Simulation summary

- YHTeSe in No. 6: r²SCAN+D3(BJ) (remark: without LO-TO splitting) highest-frequency Γ mode without LO–TO splitting 2371 cm⁻¹
- NaMgAsO₄ in No. 82: HSE06 (remark: without LO-TO splitting) highest-frequency Γ mode without LO–TO splitting 878 cm⁻¹
- ThPaSbN₂ in No. 107: r²SCAN formation energy -1.82 eV/atom
- CrPt₆Au in No. 123, substitutional Ga on the Au site (Ga(Au)), site fraction 1/4: r²SCAN+rVV10 (remark: doubtful) total spin magnetic moment of the cell 10.72 Bohr magnetons
- strontium ye'elimite (Sr₄Al₆O₁₂(SO₄)) in No. 217: r²SCAN (remark: signs depend on the cell's orientation) nonlinear optical coefficient d14 -0.45 pm/V
- bilayer La₂GeI₂: r²SCAN+rVV10 (remark: this method failed a lab check: normal stiffness) interfacial normal stiffness 29.2 GPa/nm
- rock-salt YN, temperature: 300, mass of: N, mass: 4.0: Boltzmann equation in the hybrid HSE06, with N's mass set to 4 coherence fraction κC/κL at 300 K (HSE06 phonon BTE, one element's mass changed) 0.35 %, Γ_4ph/Γ_total of heat-carrying modes (300 K, BTE, HSE06, modified mass for one element) 15.4 %, phonon mean free path at 50% cumulative lattice thermal conductivity at 300 K (BTE, HSE06, one element's mass changed) 47.9 nm, a-axis phonon thermal conductivity κph at T = 300 K from HSE06 Boltzmann transport with one element's mass artificially changed 41.58 W m-1 K-1, b-axis lattice thermal conductivity κ_lat at 300 K with mass substitution on one element (HSE06, phonon BTE) 41.58 W m-1 K-1, κ_lat,c (300 K, BTE, HSE06, mass substitution on one element) 41.58 W m-1 K-1
- YCuPb in No. 194: PBEsol density 9.128 g/cm3, average nearest-neighbor distance ⟨dNN⟩ 2.815 Å, lattice constant a 4.545 Å, length of lattice vector c 7.314 Å, ⟨d⟩ from the Y site to its 12 NNs 3.198 Å